Within r2SCAN+rVV10, K2CeHo2S6 (C2/m) is found to have a S 3p electron count per atom (filled states) of 4.8 and a normalized first moment of the occupied S 3p projected density of states about the VBM of -1.23 eV. Tb2Co3Ge5 (Ibam) was studied in r2SCAN, for the best-conducting or the mean polarisation (remark: above a zero of ε1 at 1.31 eV that is too damped to count), where its lowest plasmon resonance energy (max-conductivity or avg. polarization) equals 17.29 eV. Within hybrid DFT (HSE06), the (010) surface of Sc2Ge2Se5 (Cm) (5.5 Å film) is found to have a theoretical Eg^dir of 2.518 eV. PtCuZn2 (I4/mmm) was studied in DFT (r2SCAN), where its resistivity–mean free path product along the worst axis equals 11.1 ×10⁻¹⁶ Ω m². beta-PtI2 (P21/c) was studied in r2SCAN+rVV10, where its second-order elastic constant C44 equals 16.6 GPa, its second-order elastic constant C55 equals 10.9 GPa, its second-order elastic constant C66 equals 18.8 GPa, its second-order elastic constant C15 equals -0.5 GPa, its second-order elastic constant C25 equals 4.9 GPa and its second-order elastic constant C35 equals -5.9 GPa. Within r2SCAN+rVV10, TaSe3 (P2_1/m) is found to have an E_f of -0.76 eV per atom. Fm-3m MnS(100) on F-43m NbRuSb(110) was studied in r2SCAN+rVV10 with HSE06 band edges, where its valence band lineup (MnS measured from NbRuSb) equals -0.87 eV and its conduction band lineup (MnS measured from NbRuSb) equals 0.95 eV. Within MN15, Al2P2Se5S (Cm) is found to have a theoretical band-gap energy of 2.92 eV. Within DFT (r2SCAN), cubic Laves phase NpRu2 is found to have a Fermi-level density of states g(EF) in the presence of SOC of 1.11 per eV per atom. SrMg3Cu (Pm-3m) was studied in DFT (r2SCAN), where its orbital-resolved DOS at EF for Sr 4d (eV⁻¹ per Sr atom) equals 1.08 and its orbital-resolved DOS at EF for Cu 3d (eV⁻¹ per Cu atom) equals 0.051. Within vdW-DF3-opt2, bismuthinite (Bi2S3) (Pnma) is found to have an elastic constant C33 of 69.1 GPa, an elastic constant C44 of 33.0 GPa and an elastic constant C66 of 10.0 GPa. Within DFT (r2SCAN), Ti2InN MAX phase is found to have a mean Bader basin volume V_Bader of Ti of 10.3 Å³, a mean Bader basin volume V_Bader of In of 24.6 Å³ and a mean Bader basin volume V_Bader of N of 11.9 Å³. Within DFT (LDA), InGaNAs (R3m) (-3% equibiaxial strain in (0001)) is found to have a cell volume per atom of 17.8 Å^3/atom. Within r2SCAN+rVV10, the random-alloy phase of Hg0.933Ti0.067Se (F-43m) is found to have a cell volume per atom of 28.9 Å^3/atom. wurtzite CuI(11-20) (P6_3mc) (terminated by CuI over CuI, from the bulk band edges) was studied in r2SCAN+rVV10, where its surface electron affinity equals 3.02 eV. Experimentally, CuI (F-43m) has a surface electron affinity of 3 eV. Within r2SCAN+U, Ag7CuF12 (P-1) is found to have an Ag 4d electron count per atom (filled states) of 9.7, a normalized first moment of the occupied Ag 4d projected density of states about the VBM of -1.90 eV, a Cu 3d electron count per atom (filled states) of 9.1, a normalized first moment of the occupied Cu 3d projected density of states about the VBM of -3.58 eV, a F 2p electron count per atom (filled states) of 5.7 and a normalized first moment of the occupied F 2p projected density of states about the VBM of -4.00 eV.